We ran DFT-PBE on In3Ga5P6AsSb (Cm) and found that its volume of the conventional unit cell is 778.0 Å³ and its number of formula units Z is 2. We ran DFT-PBEsol on YTiGa (P4/nmm) and found that its volume of the conventional unit cell is 125.7 Å³, its number of atoms in the cell is 6 and its volume per atom is 20.95 Å³. When SrMgSn3 (I4mm) is calculated with DFT-r2SCAN, the volume of the conventional unit cell is 301.8 Å³ and the number of formula units Z is 2. When Mg4ZnCdO6 (C2/m) is calculated with SevenNet-0 (machine-learned potential), the volume of the conventional unit cell is 250.6 Å³ and the number of atoms in the cell is 24. When PdSe₂ (Pnnm) is calculated with DFT-r2SCAN, the volume of the conventional unit cell is 124.8 Å³, the number of atoms in the cell is 6 and the volume per atom is 20.80 Å³. When Gd2PdAl4Si2 (I4/mmm) is calculated with DFT-PBEsol, the volume of the conventional unit cell (18 atoms) is 335.5 Å³ and the volume per atom is 18.64 Å³. We ran PET-OMat-S (machine-learned potential) on SrRuFeO6 (P312) and found that its volume of the conventional unit cell (Z = 1) is 126.2 Å³ and its volume per atom is 14.03 Å³. When LaScFe₂O₆ (R32) is calculated with DFT-PBEsol, the volume of the conventional unit cell (hexagonal axes) is 317.4 Å³, the number of atoms in the cell is 30 and the volume per atom is 10.58 Å³.